Simulation summary

scheelite-type BaMoO<sub>4</sub> by BEEF-vdW → unit cell volume 423.6 Å³, number of formula units Z 4, volume per atom 17.65 Å³
BaPr<sub>3</sub>Ni<sub>2</sub>O<sub>8</sub> (Amm2, no. 38) by r2SCAN+U → unit cell volume 374.6 Å³, number of formula units Z 2, volume per atom 13.38 Å³
Zn<sub>4</sub>S<sub>3</sub>Se (Amm2, no. 38) by GGA-PBE → unit cell volume (16 atoms) 335.7 Å³, volume per atom 20.98 Å³
RaIrPtSe<sub>6</sub> (P312, no. 149) by r²SCAN → unit cell volume 268.0 Å³, number of atoms in the cell 9
Ru<sub>3</sub>Ir (Pmm2, no. 25) by MACE-MPA-0 (machine-learned potential) → unit cell volume (Z = 1) 55.97 Å³
KNaSn<sub>2</sub>Bi<sub>2</sub> (P4mm, no. 99) by r²SCAN → unit cell volume 225.7 Å³, number of atoms in the cell 6, volume per atom 37.61 Å³
TaNiAl<sub>2</sub> (I-4m2, no. 119) by DFT-LDA → unit cell volume 111.8 Å³, number of atoms in the cell 8
In<sub>2</sub>Ga<sub>2</sub>Sb<sub>3</sub>As (Pmm2, no. 25) by GGA-PBEsol → unit cell volume 239.5 Å³, number of formula units Z 1
Pt<sub>2</sub>Co<sub>3</sub>Ni<sub>3</sub> (C2/m, no. 12) by GGA-PBEsol → unit cell volume (16 atoms) 188.6 Å³
HfTaNbC<sub>2</sub> (C2, no. 5) by r²SCAN → unit cell volume (10 atoms) 137.8 Å³
pyrite-type RuS2 (Pa-3) by revPBE → unit cell volume 182.1 Å³, number of formula units Z 4
Ga<sub>5</sub>Al<sub>2</sub>P<sub>5</sub>Sb<sub>2</sub> (R3m, no. 160) by GGA-PBEsol → unit cell volume (hexagonal axes) 945.7 Å³, number of formula units Z 3, volume per atom 22.52 Å³